Computed values

According to r²SCAN, rhombohedral Ag3LiRb2F12 (space group #148) has a ΔE_hull of 0.0 meV/atom, a cohesive energy of 3.15 eV/atom and a density ρ of 4.40 g/cc. According to r²SCAN, orthorhombic SnK2O2 (space group #19) has a ΔE_hull of 0.0 meV/atom, a cohesive energy of 3.69 eV/atom, a density ρ of 3.50 g/cc and an energy of formation including the spin-orbit interaction of -1.555 eV/atom. According to r2SCAN+rVV10, monoclinic Sr3AsP (space group #15) has a ΔE_hull of 100 meV/atom, a cohesive energy of 3.70 eV/atom and a density ρ of 3.57 g/cc. According to r²SCAN, tetragonal Na3PaF8 (sodium octafluoroprotactinate) (space group #139) has a ΔE_hull of 0.0 meV/atom, a cohesive energy of 5.00 eV/atom, a density ρ of 4.72 g/cc and an energy of formation including the spin-orbit interaction of -3.620 eV/atom. According to r²SCAN, trigonal YTiTaO6 (yttrium titanium tantalum oxide) (space group #163) has a ΔE_hull of 34 meV/atom, a cohesive energy of 7.21 eV/atom, a density ρ of 6.14 g/cc and an energy of formation including the spin-orbit interaction of -3.452 eV/atom. At the r²SCAN level, trigonal Ca2SrO3 (space group #164) shows a ΔE_hull of 25 meV/atom, a cohesive energy of 5.53 eV/atom and a density ρ of 4.02 g/cc. According to r²SCAN, tetragonal ZnAs2 (zinc diarsenide) (space group #98) has a ΔE_hull of 82 meV/atom, a cohesive energy of 2.55 eV/atom and a density ρ of 5.55 g/cc. When ZnAs2 (orthorhombic) is measured, the density is 5.08 g/cm³. At the r2SCAN+rVV10 level, rhombohedral CaSr3Br8 (space group #166) shows a ΔE_hull of 47 meV/atom, a cohesive energy of 4.00 eV/atom and a density ρ of 3.72 g/cc. At the r2SCAN+rVV10 level, triclinic C19H15BiO4S (space group #2) shows a ΔE_hull of 280 meV/atom, a cohesive energy of 5.08 eV/atom, a density ρ of 2.16 g/cc and an energy of formation including the spin-orbit interaction of -0.108 eV/atom. According to r2SCAN+rVV10, TlV3O6(SeO3)2 (space group P63) has a ΔE_hull of 0.0 meV/atom, a cohesive energy of 5.01 eV/atom, a density ρ of 4.82 g/cc and an energy of formation including the spin-orbit interaction of -1.844 eV/atom. According to r²SCAN, tetragonal Cs3ScF6 (tricesium hexafluoroscandate) (space group #128) has a ΔE_hull of 0.0 meV/atom, a cohesive energy of 4.68 eV/atom and a density ρ of 4.22 g/cc. According to r2SCAN+U, monoclinic VNpTlO6 (space group #5) has a ΔE_hull of 20 meV/atom and a density ρ of 5.93 g/cc.